Computed values

A15 Nb3Ge by DFT-r2SCAN → volume of the conventional unit cell 136.2 Å³, number of formula units Z 2
MnNi2Cu (space group I4/mmm) by PET-OMat-S (machine-learned potential) → volume of the conventional unit cell 91.86 Å³, number of formula units Z 2, volume per atom 11.48 Å³
Ca2VAsO7 (space group Cm) by PET-MAD-S 1.6 (machine-learned potential) → cell volume (22 atoms) 320.3 Å³, volume per atom 14.56 Å³
Al4NbC4 (space group P-3m1) by DFT-PBE → unit cell volume 207.3 Å³, number of atoms in the cell 18
Ca3TeSe2 (space group P-3m1) by DFT-r2SCAN → volume of the conventional unit cell (78 atoms) 2195 Å³, volume per atom 28.14 Å³
Zn3O2S (space group Cc) by r2SCAN+rVV10 → cell volume (24 atoms) 331.9 Å³, volume per atom 13.83 Å³
Ga2Al10As7PSb4 (space group Cm) by PET-MAD-S 1.6 (machine-learned potential) → unit cell volume (Z = 2) 1191 Å³
TaWSi2C4 (space group P3m1) by DFT-r2SCAN → conventional cell volume (8 atoms) 94.81 Å³
Mg2ZnI6 (space group P-31m) by r2SCAN+rVV10 → unit-cell volume (9 atoms) 302.5 Å³, volume per atom 33.61 Å³
AsP3Te6 (space group Cm) by r2SCAN+D3(BJ) → conventional cell volume 539.4 Å³, number of atoms in the cell 20
RbKPdBr3Cl (space group Pm) by vdW-DF2 → volume of the unit cell (Z = 1) 249.9 Å³
Ba3TaTi2O9 (space group P4/mmm) by DFT-r2SCAN → cell volume V (Z = 1) 197.9 Å³
Bi2HgSe2Cl4 (space group Pnnm) by DFT-r2SCAN → unit-cell volume 496.8 Å³, number of formula units Z 2
LaBe2H7 (space group C2/m) by DFT-r2SCAN → cell volume (Z = 4) 346.8 Å³, volume per atom 8.670 Å³
MgBeTe2 (space group I-42d) by DFT-HSE06 → volume of the unit cell (Z = 4) 440.6 Å³
PtGaAl (space group F-43m) by DFT-r2SCAN → unit cell volume 206.6 Å³, number of formula units Z 4
schiavinatoite (NbBO4) by DFT-HSE06 → unit cell volume 210.7 Å³, number of formula units Z 4
Cs3VS4 (space group Pnma) by r2SCAN+rVV10 → conventional cell volume (Z = 4) 1073 Å³
Zr6NbBi (space group Amm2) by DFT-PBEsol → unit cell volume (16 atoms) 347.6 Å³
B4O5S (space group C2) by DFT-PBE → unit-cell volume 1306 Å³, number of atoms in the cell 40, volume per atom 32.64 Å³
PbZnSSe (space group P63mc) by PET-MAD-S 1.6 (machine-learned potential) → cell volume V 207.3 Å³, number of atoms in the cell 8
Li2CdGe (space group Fm-3m) by DFT-PBEsol → unit cell volume 255.1 Å³, number of atoms in the cell 16
AgSbO3 (space group R-3c) by DFT-PBEsol → volume of the conventional unit cell (hexagonal axes, Z = 6) 357.2 Å³
LiCuO2 (space group C2/m) by DFT-r2SCAN → volume of the unit cell 74.40 Å³, number of atoms in the cell 8, volume per atom 9.300 Å³